DFT results

Task: estimate the r2SCAN result for Hf2Cu2Zn [P4/mbm].
Answer: mean Bader charge (Hf) 1.55 e, mean Bader charge (Cu) -1.31 e and mean Bader charge (Zn) -0.48 e

Task: estimate the r2SCAN result for Sr7W4O19 [C2/m].
Answer: mean Bader charge (Sr) 1.65 e, mean Bader charge (W) 3.09 e and mean Bader charge (O) -1.26 e

Task: estimate the r2SCAN result for ZnHf3N2 [P63/mmc].
Answer: mean Bader charge (Zn) -1.14 e, mean Bader charge (Hf) 1.72 e and mean Bader charge (N) -2.00 e

Q: What does r2SCAN give for Co3Rh [Pm-3m]?
A: The mean Bader charge (Co) is 0.20 e and the mean Bader charge (Rh) is -0.59 e.

Task: estimate the r2SCAN result for Hf2Fe3Ru [P63/mmc].
Answer: mean Bader charge (Hf) 1.41 e, mean Bader charge (Fe) -0.44 e and mean Bader charge (Ru) -1.50 e

Task: estimate the r2SCAN+rVV10 result for Sn5Te6 [R-3m].
Answer: mean Bader charge (Sn) 0.68 e and mean Bader charge (Te) -0.56 e

Task: estimate the r2SCAN+rVV10 result for GeTaTe6 [C2/m].
Answer: mean Bader charge (Ge) 0.24 e, mean Bader charge (Ta) 1.39 e and mean Bader charge (Te) -0.27 e

Task: estimate the r2SCAN+rVV10 result for C17H16O2S [P-1].
Answer: mean Bader charge (C) -0.04 e, mean Bader charge (H) 0.05 e, mean Bader charge (O) -1.38 e and mean Bader charge (S) 2.64 e

Task: estimate the r2SCAN result for Ba2Mg16Ga [R3m].
Answer: mean Bader charge (Ba) 1.05 e and mean Bader charge (Ga) -1.94 e

Q: What does r2SCAN+U+rVV10 give for Tl3NiCl6 [P21/c]?
A: The mean Bader charge (Tl) is 0.87 e, the mean Bader charge (Ni) is 1.15 e and the mean Bader charge (Cl) is -0.63 e.

Q: What does r2SCAN give for palmierite (K2Pb(SO4)2)?
A: The mean Bader charge (K) is 0.89 e, the mean Bader charge (Pb) is 1.58 e, the mean Bader charge (S) is 4.06 e and the mean Bader charge (O) is -1.43 e.

Q: What does r2SCAN+rVV10 give for Ag4SnSe4 [Cmcm]?
A: The mean Bader charge (Ag) is 0.34 e, the mean Bader charge (Sn) is 1.26 e and the mean Bader charge (Se) is -0.65 e.

Q: What does r2SCAN+rVV10 give for CsMg4AsP2 [P4/mmm]?
A: The mean Bader charge (Cs) is 0.78 e, the mean Bader charge (Mg) is 1.60 e, the mean Bader charge (As) is -2.54 e and the mean Bader charge (P) is -2.31 e.

Q: What does r2SCAN give for Zr4NiBi2 [I4/mcm]?
A: The mean Bader charge (Zr) is 1.06 e, the mean Bader charge (Ni) is -1.67 e and the mean Bader charge (Bi) is -1.29 e.

Task: estimate the r2SCAN result for Sr2NiAsN [P4/mmm].
Answer: mean Bader charge (Sr) 1.41 e, mean Bader charge (Ni) 0.18 e, mean Bader charge (As) -1.57 e and mean Bader charge (N) -1.44 e

Q: What does r2SCAN give for BaAg2Al [R-3m]?
A: The mean Bader charge (Ba) is 1.25 e, the mean Bader charge (Ag) is -0.98 e and the mean Bader charge (Al) is 0.70 e.